compound & symmetry & functional & result \\
\hline
orthorhombic C$_2$H$_6$Br$_5$SeTa & Cmc2$_1$ & rVV10 & unit cell volume 1176 Å³; number of formula units Z 4; volume per atom 19.59 Å³ \\
cubic GaZr$_4$N$_3$ & Pm$\bar{3}$m & DFT (PBEsol) & conventional cell volume 110.2 Å³; number of formula units Z 1 \\
KLaTi2O6 & P4/mmm & DFT (r2SCAN) & conventional cell volume 119.6 Å³; number of atoms in the cell 10; volume per atom 11.96 Å³ \\
hexagonal WNbS$_4$ & P$\bar{6}$m2 & optB86b-vdW & cell volume 112.0 Å³; number of formula units Z 1 \\
YNbAl4 & F-43m & r²SCANh & volume of the unit cell (24 atoms) 424.9 Å³; volume per atom 17.70 Å³ \\
Co5Al & P4/mmm & DFT (r2SCAN) & cell volume 135.5 Å³; number of formula units Z 2 \\
hexagonal Mg$_2$Nd$_3$Sb$_3$ & P6$_3$/mcm & r²SCAN+rVV10 & unit cell volume 447.0 Å³; number of formula units Z 2 \\
keatite SiO$_2$ & - & DFT (r2SCAN) & conventional cell volume (Z = 12) 489.6 Å³ \\